Formula  Space group  Method  μ_orb of Sc (spins ∥ a) [μB]  μ_orb of Co (spins ∥ a) [μB]  μ_orb of Ni (spins ∥ a) [μB]
cubic Sc2CoNi  Fm-3m  r2SCAN with spin–orbit coupling  -0.005  0.044  0.034